rhombohedral Co4Ga3Ge (R-3m)
functional: DFT (r2SCAN)
remark: the magnetic order is undecided
magnetic moment per formula unit: 0.00 μB